Calculations on Co2Pt5SiGe3 in #156 with GGA-PBEsol yield an E_form of -0.3 eV atom⁻¹.
Calculations on MnAu8Ga2 in C2/m with r²SCAN yield an E_form of -0.1 eV atom⁻¹.
Calculations on Mg3RuO6 in R-3 with r²SCAN yield an E_form of -2.1 eV atom⁻¹.
With BEEF-vdW, with its ensemble's spread, we obtain for B19 TiPt in Pmma an E_form of -0.9 eV atom⁻¹.